Calculated properties

* cerium copper chromium oxide (CeCu3Cr4O12) (space group Im-3): r2SCAN+U quadrupole coupling size (Cr) 8.70 MHz, highest NQR line (Cr) 4.36 MHz, field gradient Vzz (O) -7.60 ×10²¹ V/m², field gradient's asymmetry (O) 0.82, quadrupole coupling size (O) 4.71 MHz, highest NQR line (O) 1.28 MHz
* C4H7CdN3O6S (space group P-1): r2SCAN+rVV10 hole density of states mass 3.4 m_e, effective density of valence states at 300 K 1.6e+20 per cm³, distance to the next valence band 0.22 eV
* La4Ag2N (space group P21/m): r2SCAN formation energy -0.55 eV/atom
* CaGe0.233Sn0.767 (space group Cmcm), random alloy: r2SCAN volume 29.0 Å³/atom
* Na2SnGeBr6 (space group R3): r2SCAN+rVV10 electrons per atom (filled shells, Sn 5s) 1.9, band centre from the valence band top (filled shells, Sn 5s) -5.11 eV, electrons per atom (filled shells, Sn 5p) 1.5, electrons per atom (filled shells, Ge 4s) 1.9, band centre from the valence band top (filled shells, Ge 4s) -6.42 eV, electrons per atom (filled shells, Ge 4p) 1.7
* C8H8Cu2N8 (space group P21/c): r2SCAN+rVV10 bulk over shear modulus 3.21, longitudinal sound speed 4.79 km/s, transverse sound speed 2.25 km/s, mean sound speed 2.53 km/s, Debye temperature 341 K, minimum lattice thermal conductivity 1.1 W/(m K)
* tungsten chromium platinum phosphide (WCr2PtP) (space group P4/mmm): SCAN density of states within about 0.4 eV of the Fermi level 0.909 states/eV per atom, largest spin moment on one atom 2.901 μB
* MgRh2Zn3 (space group P21/m): PBEsol volume 13.9 Å³/atom
* P-4m2 HgCdTe2(100) [zincblende (110)] on P-4m2 CdZnTe2(100) [zincblende (110)], fit 3: HSE06 (remark: not checked against measurements) valence offset (film less substrate) 0.14 eV, conduction offset (film less substrate) -0.94 eV
* intermetallic Nb3Au2 (space group I4/mmm), uniaxial strain ∥ [001]: -3%: r2SCAN density of states within about 0.2 eV of the Fermi level 0.613 states/eV per atom, energy relative to the unstrained cell 11.05 meV/atom, uniaxial stress, positive in tension -6.697 GPa
* Cs4Zr6BBr17 (space group P-421m): r2SCAN+rVV10 theoretical least direct gap 1.23 eV
* scandium zirconium telluride (ScZrTe3) (space group C2/m): r2SCAN+rVV10 plasma frequency 3.03 eV, rms Fermi velocity 4.54 ×10⁵ m/s, resistivity times mean free path 25.2 ×10⁻¹⁶ Ω m², lowest plasma frequency 2.21 eV, highest plasma frequency 3.49 eV, resistivity times mean free path along best axis 18.5 ×10⁻¹⁶ Ω m²
* BeSeO3·H2O (space group P212121), nitrogen at the oxygen position (NO), 4a site at (0.09, 0.09, 0.08): r2SCAN with HSE06 band edges emission width at 300 K (electron capture at charge 0) 0.99 eV
* intermetallic SrNiPdSn2 (space group I-4m2): r2SCAN interband ε2 (3 eV) 8.7, interband ε2 (5 eV) 6.7
* magnesium rhodium zinc silicide (MgRh2Zn3Si2) (space group P3m1): r2SCAN formation energy -0.50 eV/atom
* Ra(OH)2·H2O (space group Pmc21): r2SCAN+rVV10 theoretical least direct gap 4.56 eV, theoretical band gap with spin-orbit coupling 4.19 eV